crystal  symmetry  method  energy span from the hole-doping limit to the electron-doping limit [eV]
MgGeAs2  I-42d  derived from HSE06, and from the study of doping limits (r2SCAN, against HSE06's band edges)  1.26